DFT results

tetragonal Ag4 In2 Mg13 Pb1 Te20 (I-4); r2SCAN+rVV10; unit cell volume 2680 Å³; number of atoms in the cell 80
monoclinic As3 Cd1 Ge1 In2 Sb1 (Cm); r²SCAN; unit-cell volume 454.7 Å³; number of formula units Z 2; volume per atom 28.42 Å³